First-principles data

## Pb2Zn2SeSTe2 in P3m1
GGA-PBEsol results
unit-cell volume (8 atoms): 255.3 Å³

## BaBi2O6 in P-31m
GGA-PBEsol results
unit-cell volume (Z = 1): 155.9 Å³
volume per atom: 17.32 Å³

## Li2TaBiO6 in R3
LDA results
unit-cell volume (hexagonal axes): 324.7 Å³
number of formula units Z: 3
volume per atom: 10.82 Å³

## PbFCl-type DyOCl
PET-OMat-S (machine-learned potential) results
unit-cell volume: 102.4 Å³
number of formula units Z: 2

## HfZrSnO6 in P21/c
r2SCAN+rVV10 results
unit-cell volume (36 atoms): 420.8 Å³

## TiInC in C2/m
r²SCAN results
unit-cell volume: 196.4 Å³
number of formula units Z: 4

## LaMgGa2 in Pnma
r²SCAN results
unit-cell volume: 377.6 Å³
number of atoms in the cell: 16

## Pt2HgV2O8 in Fddd
PBE+U results
unit-cell volume (Z = 8): 1508 Å³